At the MACE-MPA-0 (machine-learned potential) level, NaLaSn2O6 (space group P4/mmm) shows a unit cell volume of 135.9 Å³ and a number of atoms in the cell of 10.

According to DFT-LDA, Fe$_2$Mn$_2$NbTi (space group Cmc2$_1$, orthorhombic) has a unit cell volume (Z = 4) of 286.1 Å³ and a volume per atom of 11.92 Å³.

According to r²SCAN, Co5PtAl6 (space group Cmmm) has a unit cell volume (24 atoms) of 285.8 Å³.

At the r²SCAN level, Ti$_2$Si (space group P$\bar{6}$2m, hexagonal) shows a unit cell volume (9 atoms) of 140.9 Å³ and a volume per atom of 15.66 Å³.

At the SevenNet-0 (machine-learned potential) level, Ca6PdAu5 (space group Cmmm) shows a unit cell volume (Z = 2) of 579.4 Å³.

At the r²SCAN level, AlZn$_3$Tb$_4$ (space group Pmmm, orthorhombic) shows a unit cell volume (Z = 1) of 182.9 Å³.

According to GGA-PBE, Zn$_2$Pd$_3$Cr (space group P4/mmm, tetragonal) has a unit cell volume (6 atoms) of 87.06 Å³.

At the r²SCAN level, RuNiSmGe$_2$ (space group I$\bar{4}$m2, tetragonal) shows a unit cell volume of 175.4 Å³, a number of formula units Z of 2 and a volume per atom of 17.54 Å³.

At the PET-MAD-S 1.6 (machine-learned potential) level, Cd$_4$SnSe$_4$Te (space group R3m, rhombohedral) shows a unit cell volume (hexagonal axes, 30 atoms) of 740.8 Å³.

According to r2SCAN+SOC, nickel monophosphide (space group Cmcm, orthorhombic) has a unit cell volume of 97.10 Å³ and a number of atoms in the cell of 8.

At the SevenNet-0 (machine-learned potential) level, indium orthoniobate (space group P2$_1$2$_1$2, orthorhombic) shows a unit cell volume (Z = 2) of 151.8 Å³.

According to MACE-MPA-0 (machine-learned potential), Zn$_4$TeSeO$_2$ (space group P$\bar{4}$2m, tetragonal) has a unit cell volume of 145.3 Å³ and a number of atoms in the cell of 8.

At the RPBE level, defect chalcopyrite HgIn2Te4 (space group I-4) shows a unit cell volume (14 atoms) of 558.3 Å³.

According to r2SCAN+U, MnNi$_2$NaO$_6$ (space group R3, rhombohedral) has a unit cell volume (hexagonal axes) of 290.4 Å³, a number of atoms in the cell of 30 and a volume per atom of 9.680 Å³.

At the mBEEF level, Al$_4$Ga$_2$AuLa (space group P4/mmm, tetragonal) shows a unit cell volume of 154.6 Å³ and a number of formula units Z of 1.

At the r2SCAN+rVV10 level, TaAuAg$_2$Te$_4$ (space group P$\bar{4}$2m, tetragonal) shows a unit cell volume (Z = 1) of 250.7 Å³.